Calculated properties

compound	symmetry	system	method	remark	result
PaFeCoO6	#102	-	r2SCAN+U	-	in-plane electron effective mass m*ab 1.7 mₑ; electron effective mass along [001] 8.1 mₑ
Ba4As2O(001) [I4/mmm] on top of ZnS(110) [F-43m]	-	-	r2SCAN+rVV10	-	ideal work of separation 1.05 J/m^2; smallest cross-interface atomic separation 2.29 Å; dipole-induced potential shift at the interface -2.00 eV
YbFr2F4	#139	-	HSE06	-	calculated bandgap 0.7 eV
Ta2AlC(0001) [P63/mmc]/CaS(100) [Fm-3m] contact	-	-	r2SCAN+rVV10 with HSE06 band edges	this method failed a lab check: a barrier's change between two metals on one substrate	electron Schottky barrier 0.198 eV; hole Schottky barrier 3.20 eV
HfMnRh4Zn2	P4/mmm	-	r2SCAN	-	bulk modulus K 192 GPa
Na2HgC2O6	#148	-	r2SCAN	-	∂Eg/∂p 59.1 meV/GPa; calculated band gap volume deformation potential -3.73 eV; calculated direct-gap volume deformation potential aV -2.62 eV; bulk modulus 63.0 GPa
SnTe	#62	-	r2SCAN+rVV10	-	valence band DOS mass 0.49 mₑ; valence band effective density of states Nv at 300 K 8.7e+18 cm⁻³; energy separation ΔE to the next valence band 0.26 eV
MoWTaP3	#146	substitutional vanadium on the tungsten site, 1 in 4	r2SCAN	-	substitutional energy -0.9 eV
(100) α-LaS2 surface	-	top layer S, then La, from the bulk band edges	r2SCAN	-	CBM depth below vacuum 4.7 eV
In6Pd5Rh	#65	-	r2SCAN	-	plasma frequency ωp 6.49 eV; Fermi-surface rms average of vF 8.84 ×10⁵ m/s; ρλ 10.6 ×10⁻¹⁶ Ω m²; lowest plasma frequency ωp 6.23 eV; plasma frequency along the direction where it is highest 6.67 eV; ρλ product along the best axis 10.1 ×10⁻¹⁶ Ω m²
CoRb2Te2	#72	-	r2SCAN+rVV10	-	electric field gradient (EFG) Vzz at rubidium nuclei -2.01 ×10²¹ V/m²; η of the EFG at Rb 0.70; abs(CQ) for Rb 6.49 MHz; highest ν_NQR(Rb) 3.50 MHz; electric field gradient (EFG) Vzz at cobalt nuclei 1.39 ×10²¹ V/m²; η of the EFG at Co 0.72
V7Ta6	#166	-	r2SCAN	metallic, and in good metals electrons carry most of the heat	bulk-to-shear modulus ratio 3.80; P-wave velocity VP 4.88 km s⁻¹; vt 2.15 km s⁻¹; Debye velocity 2.43 km s⁻¹; Debye temperature 289 K; glass limit of κ_lat 0.82 W/(m·K)